We ran r2SCAN+U on Ra2YMoO6 (Immm) and found that its energy separation to the next valence band of the same spin is 1.82 eV.
We ran r²SCAN on Nb3Zn3C (Fd-3m) and found that its heat of formation is -0.4 eV per atom.
We ran r2SCAN+U on Mg2FeRuO6 (R3) (600 K) and found that its median phonon mean free path for heat conduction is 22 nm, its median group velocity of heat-carrying phonons is 4.1 km s⁻¹ and its median τ of heat-carrying phonons is 4.4 ps.
We ran GGA-PBEsol on Hf2MoSi2 (P4/mbm) and found that its lowest optical-branch frequency at the BZ center (negative for an imaginary mode) is 65.57 cm-1.